Simulation summary

At the r2SCAN+U level, Zn2Mn3O8 (P63mc) shows a mean Bader charge (Zn) of 1.40 e, a mean Bader charge (Mn) of 2.00 e and a mean Bader charge (O) of -1.10 e.
At the r2SCAN+U level, F6NaSrV (P312) shows an other spins edge below the valence band top of 3.53 eV and an other spins edge above the conduction band bottom of 1.24 eV.
At the r2SCAN+rVV10 shifted to the HSE06 gap level, AgBr3Li2 (Imm2) shows an onset of direct absorption at 1 per μm of 4.33 eV, a theoretical onset above band gap of 0.14 eV, an onset of direct absorption at 10 per μm of 5.33 eV, a direct absorption at 589 nm of 0.00 per μm and an efficiency of an ideal solar cell 0.5 μm thick by direct absorption of 0.0 %.
According to HSE06, the (100) surface of InAl2N3 (Cmc21) (ending in InN over Al, from the bulk band edges) has a surface ionization energy of 6.1 eV.